First-principles data

δ-uranium(VI) oxide by DFT (r2SCAN) (remark: has imaginary modes; without LO-TO splitting) → highest zone-center phonon frequency 440 cm-1
Zn2FeRh3O8 (R-3m), at 600 K by r2SCAN+U → median free path (heat carriers) 64 nm, median speed (heat carriers) 3.1 km/s, median lifetime (heat carriers) 18 ps
Cu2 Gd2 La2 Mn1 O10 (P21/c) by r2SCAN+U → energy above competing phases 16 meV/atom
ordered Cd0.4Hg0.6S0.2Te0.8 (Cm), -1.6% uniaxial strain along [010] by DFT (PBEsol) → calculated band gap 0.00 eV
Ca3 Ga2 Hf2 O12 Si1 (I41/acd) by r2SCAN+U, scaled to measurement → energy of Mn²⁺'s emission from r2SCAN+U 1.98 eV
dichromium boride(010) surface (Fddd), 3.6 Å film by TASK → density of states within about 0.2 eV of the Fermi level 0.736 states/eV per atom
cubic ZnSe(110) on tetragonal HfSiO4(101) by r2SCAN+rVV10 → work of separation 0.626 J/m², shortest distance across 1.97 Å, interface dipole 1.21 eV
ordered Ge0.25Si0.75 (I-42d) by HSE06+D3 → volume 20.1 Å³/atom
C3 N1 Sc8 (R-3m) by r2SCAN+rVV10 → volume 17.1 Å³/atom
Br2 F1 Rb1 Sn1 (P21/m) by r2SCAN+rVV10 → volume 28.2 Å³/atom
Hf1 La1 Mg6 (P4/mmm) by DFT (PBEsol) → density of states within about 0.2 eV of the Fermi level 0.541 states/eV per atom, shear modulus (Hill average) 30.46 GPa, Young's modulus (Hill average) 74.48 GPa, elastic constant C11 103.5 GPa, elastic constant C12 4.38 GPa, elastic constant C13 30.67 GPa
MnPd4PtP (P4/mmm) by DFT (r2SCAN) → calculated band gap with spin-orbit coupling 0.00 eV
Ag3 Ir1 Sc4 (R-3m) by DFT (r2SCAN) → states at Fermi level with spin-orbit coupling 0.65 per eV per atom
cesium nickel tribromide(10-10) surface (P63/mmc), top layer Cs, then Br, from the bulk band edges by r2SCAN+U+rVV10 → surface ionization energy 5.77 eV
Br4 Ga2 I4 Pt1 (C2/m) by r2SCAN+rVV10 → calculated least direct gap with spin-orbit coupling 1.77 eV
chalcopyrite copper gallium disulfide by r2SCAN+rVV10 → shear modulus 39 GPa, Young's modulus 102 GPa
Ga2 Sc1 Y2 (C2/m) by DFT (r2SCAN) → volume 24.2 Å³/atom
Al4 O7 V1 (Cmcm), substitutional titanium on the vanadium site (Ti_V), 1 in 4 by DFT (PBEsol) → net spin moment of the cell 10.97 μB, largest spin moment on one atom 2.298 μB
Zr6ZnBi (Pm-3) by DFT (r2SCAN) → states at the Fermi level per eV per atom of its element (Zr 4d) 1.05, states at the Fermi level per eV per atom of its element (Zn 3d) 0.026, states at the Fermi level per eV per atom of its element (Bi 6s) 0.029, states at the Fermi level per eV per atom of its element (Bi 6p) 0.30
Ba1 Cd1 O5 Pu1 (C2/c) by DFT (r2SCAN) → sizes of spin moments (with spin-orbit coupling, Pu) 1.82 μB
Ga2AlN3 (Imm2), Mg on Ga's site, in the growth that favours it most by r2SCAN with HSE06 band edges (remark: further charges may be stable) → formation energy with Fermi level in mid gap 0.85 eV
As1 Mn2 P1 Sr1 (I4mm) by DFT (r2SCAN) → shear modulus 25.5 GPa, Young's modulus 65.9 GPa, Poisson ratio 0.29, density 4.85 g/cm³, hydrostatic bulk modulus 52.8 GPa, universal anisotropy index 1.8
ScGa (Pnma) by MACE-MPA-0 (machine-learned potential) → shear modulus (Hill average) 35.46 GPa, Young's modulus (Hill average) 91.66 GPa, Poisson's ratio (Hill average) 0.292, longitudinal speed of sound in a polycrystal 5.046 km/s, transverse speed of sound in a polycrystal 2.733 km/s, elastic Debye temperature 334.2 K
calcium nitride chloride (R-3m), +4.5% shear strain between [1-100] and [11-20] by DFT (PBEsol) (remark: doubtful) → hole mass (harmonic mean over directions) 2.110 m_e